Computed values

Ga3O4F (space group P-3) / r2SCAN+rVV10 / formation energy per atom: -2.3 eV atom⁻¹